Simulation summary

Compound	Symmetry	Functional	Unit cell volume (6 atoms) [Å³]
Zr2Si	P63/mmc, no. 194	r2SCAN+D3(BJ)	111.8